formula; symmetry; case; theory; remark; result; measured
Ta3Nb4Co6; R-3m; -; r2SCAN meta-GGA; -; energy of formation -0.11 eV/atom; -
Y4Pd3Ga; Pmm2; -; r2SCAN meta-GGA; -; "elastic constant (C44) 36.0 GPa; elastic constant (C55) 16.5 GPa; elastic constant (C66) 42.5 GPa"; -
Co2AgTe4; Fd-3m; -; r2SCAN meta-GGA; -; "mean Bader charge (Ag) 0.05 e; mean Bader charge (Co) 0.18 e; mean Bader charge (Te) -0.10 e"; -
TiNbWAl; P4mm; at 5 GPa; vdW-DF3-opt2; -; volume 15.8 Å³/atom; -
Cd2HgTe3; Cmc21; V_Cd center, in the growth that favours it most; r2SCAN+rVV10 with HSE06 band edges; further charges may be stable; formation energy with Fermi level at valence band top (charge -2) 2.07 eV; -
Fr2TlCrF6; Fm-3m; -; r2SCAN+U; -; "other spins edge below the valence band top 1.02 eV; other spins edge above the conduction band bottom 0.72 eV"; -
Pd5ScGe; P4/mmm; -; r2SCAN meta-GGA; -; energy of formation -0.75 eV/atom; -
Tl3SeO4F; I4/mcm; -; HSE06@PBE; -; theoretical band gap 4.09 eV; -
HgCd2SSe2; P-3m1; -; PET-OMAD-S (machine-learned potential); -; lowest optical phonon at the zone centre (negative if imaginary) -36.94 cm⁻¹; -
Li2MgSiS4; Pnma; -; HSE06 hybrid DFT; -; theoretical band gap 4.46 eV; -
C17H20O; Cc; -; r2SCAN+rVV10; -; mean electron mass 12.00 m_e; -
wurtzite MgTe; P63mc; -; r2SCAN+rVV10; -; "thermal expansion at 300 K (a) 5.8 ppm/K; thermal expansion at 300 K (b) 5.8 ppm/K; thermal expansion at 300 K (c) 3.3 ppm/K"; -
CuRbCs4O2Te; P4/mmm; -; MACE-MPA-0 (machine-learned potential); -; lowest optical phonon at the zone centre (negative if imaginary) 28.49 cm⁻¹; -
NbY3O7; C2221; -; r2SCAN meta-GGA; -; "electron mass (along c) 0.81 m_e; electron mass (along b) 2.4 m_e; electron mass (along a) 3.7 m_e"; -
C28H30N4O4; P-1; -; r2SCAN+rVV10; -; "electron density of states mass 3.5 m_e; effective density of conduction states at 300 K 1.6e+20 per cm³; distance to the next conduction band 0.30 eV; hole mass 4.7 m_e; hole density of states mass 8.9 m_e; effective density of valence states at 300 K 6.7e+20 per cm³"; -
SnCaF6; P312; at 16 GPa; GW (G₀W₀@PBE); -; theoretical band gap 9.73 eV; -
BiS2; C2/m; Br_S center, site 4i at 0.16 0 0.84; r2SCAN+rVV10 with HSE06 band edges; -; emission width at 300 K (hole capture at charge -1) 0.38 eV; -
LiBaPuBr6; P-31c; -; r2SCAN+U; -; band centre from the valence band top (filled shells, Br 4p) -1.97 eV; -
Ni4Mn; I4/m; -; r2SCAN with spin–orbit coupling; -; spin magnetisation 1.36 T; Ni0.8Mn0.2 (alloy): saturation moment per atom = 0.43 μB (96 K, at elevated temperature, not extrapolated to 0 K, magnetization)
MnFe3V2P6O24; P1; -; r2SCAN+U; -; magnetisation 0.027 T; -
RuAu2Cl6; C2/c; -; r2SCAN+rVV10; -; spin polarisation of current -33 %; -
MnBaNaCl6; C2; -; HSE06 hybrid DFT; -; theoretical least direct gap 1.94 eV; -
Zr3RhIrAuZn3; P-6; -; r2SCAN meta-GGA; -; theoretical band gap with spin-orbit coupling 0.00 eV; -
BeAs2; C2/c; -; r2SCAN with spin–orbit coupling; The undoped crystal's own electrons and holes change the coefficient by 10 μV/K or more up to 10¹⁸ per cm³ at 600 K and up to 10¹⁹ at 900 K, and the second set's often at heavier doping and lower temperature too. Those values hang on the gap, and on giving electrons and holes the same relaxation time. r2SCAN usually makes a gap too narrow. HSE06 gives these bands a gap of 0.92 eV; "undoped conductivity over relaxation time (300 K) 4.5e-05 ×10¹⁸ per Ω m s; undoped conductivity over relaxation time (600 K) 0.029 ×10¹⁸ per Ω m s; undoped conductivity over relaxation time (900 K) 0.35 ×10¹⁸ per Ω m s"; -